Within r2SCAN+rVV10, a-SiAlTiBOx (Si:Al:Ti:B = 40:31:19:10) (remark: a learned potential made the glass) is found to have a phonon entropy at room temperature of 1.74 k_B per atom and a ZPE of 97.2 meV atom⁻¹.
rhombohedral Ba₃MoO₆ [#148] was studied in DFT (r2SCAN), where its CV,m at 50 K equals 55 J/(mol K), its CV,m at 100 K equals 111 J/(mol K), its CV,m at 200 K equals 178 J/(mol K), its CV,m at 298 K equals 209 J/(mol K), its CV,m at 600 K equals 237 J/(mol K) and its CV,m at 1000 K equals 245 J/(mol K).
cubic Sr₃Pd₂₀P₆ [#225] was studied in DFT (r2SCAN), where its convex hull distance ΔE_hull equals 35 meV atom⁻¹, its cohesive energy equals 4.37 eV/atom, its D(EF) equals 0.35 per eV per atom, its unenhanced Sommerfeld coefficient γ equals 23.5 mJ/(mol K²) and its density equals 9.19 g/cm3.
trigonal Al₃PAsSb [#156] was studied in PET-OMAD-S (machine-learned potential), where its 298.15 K entropy equals 168.78 J/(mol K).
monoclinic Cs₂Cu₃FeF₁₂ [#12] was studied in r2SCAN+U, where its convex hull distance ΔE_hull equals 0.0 meV atom⁻¹, its D(EF) equals 0.10 per eV per atom, its unenhanced Sommerfeld coefficient γ equals 4.3 mJ/(mol K²) and its density equals 4.49 g/cm3.
Within DFT (r2SCAN), cubic NdMg₃ [#225] is found to have a convex hull distance ΔE_hull of 0.0 meV atom⁻¹, a D(EF) of 0.45 per eV per atom, an unenhanced Sommerfeld coefficient γ of 4.28 mJ/(mol K²) and a density of 3.56 g/cm3.
monoclinic Co₃PtCu₄ [#10] (biaxially strained by -0.8% in the (001) plane) was studied in PBEsol+DMFT, where its linear specific heat coefficient γ equals 145.12 mJ/(mol K²).
Y3Ni4P4 [Immm] was studied in DFT (r2SCAN), where its convex hull distance ΔE_hull equals 11 meV atom⁻¹, its cohesive energy equals 5.28 eV/atom, its D(EF) equals 0.39 per eV per atom, its unenhanced Sommerfeld coefficient γ equals 10.2 mJ/(mol K²) and its density equals 6.11 g/cm3.
rhombohedral Ag₇ScF₁₂ [#148] was studied in DFT (r2SCAN), where its CV,m at 50 K equals 180 J/(mol K), its CV,m at 100 K equals 318 J/(mol K), its CV,m at 200 K equals 426 J/(mol K), its CV,m at 298 K equals 462 J/(mol K), its CV,m at 600 K equals 488 J/(mol K) and its CV,m at 1000 K equals 496 J/(mol K).
Within DFT (r2SCAN), tetragonal NbV₄W₅ [#123] is found to have a convex hull distance ΔE_hull of 43 meV atom⁻¹, a cohesive energy of 6.55 eV/atom, a D(EF) of 0.78 per eV per atom, an unenhanced Sommerfeld coefficient γ of 18.4 mJ/(mol K²), a density of 13.55 g/cm3 and a spin-orbit-corrected formation energy per atom of -0.038 eV/atom.
tetragonal Mg₈PtIn₅ [#119] was studied in DFT (r2SCAN), where its convex hull distance ΔE_hull equals 64 meV atom⁻¹, its cohesive energy equals 2.45 eV/atom, its D(EF) equals 0.33 per eV per atom, its unenhanced Sommerfeld coefficient γ equals 10.9 mJ/(mol K²), its density equals 5.10 g/cm3 and its spin-orbit-corrected formation energy per atom equals -0.210 eV/atom.
Within DFT (r2SCAN), hexagonal YNi₆Si₄ [#187] is found to have a convex hull distance ΔE_hull of 4 meV atom⁻¹, a cohesive energy of 5.29 eV/atom, a D(EF) of 0.50 per eV per atom, an unenhanced Sommerfeld coefficient γ of 12.9 mJ/(mol K²) and a density of 6.72 g/cm3.
trigonal TiPtSe₄ [#164] was studied in PBEsol+DMFT, where its linear specific heat coefficient γ equals 3.816 mJ/(mol K²).
monoclinic K₃Zn₂PtO₆ [#12] was studied in DFT (r2SCAN), where its convex hull distance ΔE_hull equals 46 meV atom⁻¹, its cohesive energy equals 3.67 eV/atom, its D(EF) equals 0.43 per eV per atom, its unenhanced Sommerfeld coefficient γ equals 12.1 mJ/(mol K²), its density equals 5.82 g/cm3 and its spin-orbit-corrected formation energy per atom equals -1.334 eV/atom.
stannite Cu₂CdSiTe₄ was studied in PET-OMAD-S (machine-learned potential), where its lowest optical phonon frequency at Γ (imaginary shown as negative) equals 40.65 cm^-1, its average linear thermal expansion coefficient at room temperature equals 8.457 10⁻⁶/K, its heat-capacity-weighted average of the mode Grüneisen parameters at room temperature equals 0.939, its Cp at room temperature equals 191.36 J/(mol K) and its 298.15 K entropy equals 328.96 J/(mol K).
Within PBEsol+DMFT, MnNiS2 [P-4m2] is found to have a linear specific heat coefficient γ of 10.716 mJ/(mol K²).
Within r2SCAN+U, orthorhombic MnGa₂TeO₈ [#65] is found to have a 50 K vibrational entropy of 6 J/(mol K), a 100 K vibrational entropy of 34 J/(mol K), a 200 K vibrational entropy of 112 J/(mol K), a 298 K vibrational entropy of 186 J/(mol K), a 600 K vibrational entropy of 358 J/(mol K) and a 1000 K vibrational entropy of 502 J/(mol K).
Within r2SCAN+U, orthorhombic BaMnF₅ [#19] is found to have a CV,m at 50 K of 37.8 J/(mol K), a CV,m at 100 K of 82.6 J/(mol K), a CV,m at 200 K of 130.2 J/(mol K), a CV,m at 298 K of 149.8 J/(mol K), a CV,m at 600 K of 167.3 J/(mol K) and a CV,m at 1000 K of 172.2 J/(mol K).
D019 Fe₃Ge was studied in PBEsol+DMFT, where its linear specific heat coefficient γ equals 93.80 mJ/(mol K²).
crednerite (CuMnO₂) was studied in harmonic phonons (r2SCAN+U, with PBEsol+U's Born charges), where its r2SCAN+U top-to-bottom frequency ratio of the first phonon gap (1 if gapless) equals 1, its zero-point energy (r2SCAN+U) equals 63.0 meV atom⁻¹, its vibrational contribution to the entropy at T = 298 K from r2SCAN with a Hubbard U correction equals 86.4 J/(mol K) and its CV at 298 K (harmonic, r²SCAN+U) equals 77.6 J/(mol K).
Within DFT (r2SCAN), hexagonal LaRuAl₃ [#194] is found to have a convex hull distance ΔE_hull of 76 meV atom⁻¹, a cohesive energy of 4.77 eV/atom, a D(EF) of 0.22 per eV per atom, an unenhanced Sommerfeld coefficient γ of 2.55 mJ/(mol K²) and a density of 5.23 g/cm3.
CaYCu4Si4 [P4/mmm] was studied in DFT (r2SCAN), where its convex hull distance ΔE_hull equals 0.0 meV atom⁻¹, its cohesive energy equals 4.58 eV/atom, its D(EF) equals 0.24 per eV per atom, its unenhanced Sommerfeld coefficient γ equals 5.7 mJ/(mol K²) and its density equals 5.21 g/cm3.
Within PBEsol+DMFT, tetragonal BaLaCuO₄ [#107] (biaxially strained by +1% in the (001) plane) is found to have a linear specific heat coefficient γ of 5.369 mJ/(mol K²).
YbRh2Ge2 [I4/mmm] was studied in DFT (r2SCAN), where its convex hull distance ΔE_hull equals 0.0 meV atom⁻¹, its cohesive energy equals 5.04 eV/atom, its D(EF) equals 0.49 per eV per atom, its unenhanced Sommerfeld coefficient γ equals 5.80 mJ/(mol K²), its density equals 9.95 g/cm3 and its spin-orbit-corrected formation energy per atom equals -0.909 eV/atom.
orthorhombic ordered Hf₀.₅Zr₀.₅Al [#38] was studied in DFT (r2SCAN), where its convex hull distance ΔE_hull equals 33 meV atom⁻¹, its cohesive energy equals 5.29 eV/atom, its D(EF) equals 0.55 per eV per atom, its unenhanced Sommerfeld coefficient γ equals 2.58 mJ/(mol K²), its density equals 7.00 g/cm3 and its spin-orbit-corrected formation energy per atom equals -0.485 eV/atom.
Within DFT (r2SCAN), LaAgOSe [P4/nmm] is found to have a 50 K vibrational entropy of 22.8 J/(mol K), a 100 K vibrational entropy of 58.8 J/(mol K), a 200 K vibrational entropy of 111.2 J/(mol K), a 298 K vibrational entropy of 146.8 J/(mol K), a 600 K vibrational entropy of 213.2 J/(mol K) and a 1000 K vibrational entropy of 263.6 J/(mol K).
monoclinic Y₄CoIn [#15] was studied in DFT (r2SCAN), where its convex hull distance ΔE_hull equals 68 meV atom⁻¹, its cohesive energy equals 4.18 eV/atom, its D(EF) equals 0.75 per eV per atom, its unenhanced Sommerfeld coefficient γ equals 10.56 mJ/(mol K²) and its density equals 5.35 g/cm3.
orthorhombic V₂P [#58] was studied in r2SCAN, harmonic, where its upper edge divided by lower edge of the lowest-frequency gap in the r2SCAN phonon spectrum (set to 1 without a gap) equals 1.05, its r2SCAN-calculated energy of zero-point motion equals 53.2 meV atom⁻¹ and its S_vib(298 K, r2SCAN) equals 61.8 J/(mol K).
Within PBEsol+DMFT, cubic MoAl₁₂ [#204] is found to have a linear specific heat coefficient γ of 8.27 mJ/(mol K²).
Within DFT (r2SCAN), monoclinic RbAgRu₂O₈ [#12] is found to have a convex hull distance ΔE_hull of 25 meV atom⁻¹, a cohesive energy of 4.17 eV/atom, a D(EF) of 0.30 per eV per atom, an unenhanced Sommerfeld coefficient γ of 8.4 mJ/(mol K²) and a density of 4.20 g/cm3.
Within PBEsol+DMFT, a 2D form of orthorhombic CoSeBr [#59] (number of layers: 2) is found to have a linear specific heat coefficient γ of 3.594 mJ/(mol K²).
monoclinic BaBeSiO₄ [#8] was studied in r2SCAN, quasi-harmonic to first order, at constant pressure, with the electrons' part, if any, where its Cp(300 K) from r2SCAN equals 116.9 J/(mol K).